Within DFT (LDA), Cu₂GaInO₄ [P6̄m2, no. 187] is found to have a volume of the unit cell (16 atoms) of 190.8 Å³.

rutile HfO₂ [P4₂/mnm, no. 136] was studied in DFT (LDA), where its unit cell volume (6 atoms) equals 72.38 Å³.

Within PET-OMat (a learned potential that was trained on PBE), at its own relaxed structure and not DFT's, B₄Y [P4/mbm, no. 127] is found to have a unit cell volume (Z = 4) of 202.8 Å³.

Within DFT (r2SCAN), Si₂₃Sn [Pm3̄n, no. 223] is found to have a volume of the unit cell of 1062 Å³, a number of formula units Z of 2 and a volume per atom of 22.12 Å³.

CsF₄Y [R3̄m, no. 166] was studied in DFT (PBE), where its conventional cell volume (hexagonal axes) equals 342.0 Å³, its number of atoms in the cell equals 18 and its volume per atom equals 19.00 Å³.

Within hybrid DFT (HSE06), CeO₈Th₃ [R3̄m, no. 166] is found to have a volume of the conventional unit cell (hexagonal axes) of 509.0 Å³, a number of formula units Z of 3 and a volume per atom of 14.14 Å³.

Within PBE+rVV10L, WC-type NbN [P-6m2] is found to have a unit cell volume of 21.71 Å³, a number of formula units Z of 1 and a volume per atom of 10.86 Å³.

Within DFT (PBE), GeSSe [I2₁2₁2₁, no. 24] is found to have a unit cell volume of 330.2 Å³, a number of atoms in the cell of 12 and a volume per atom of 27.52 Å³.